compound & symmetry & theory & remark & result \\
\hline
PaPb$_{2}$Rb$_{3}$O$_{6}$ & No. 164 & DFT-r2SCAN & - & mean atomic volume 21 Å³/atom \\
K2GeF6 & P63mc & DFT-r2SCAN & signs depend on the cell's orientation & piezoelectric strain tensor component d$_{15}$ 2.3 pC/N; piezoelectric strain tensor component d$_{31}$ 1.2 pC/N; piezoelectric strain tensor component d$_{33}$ 1.7 pC/N \\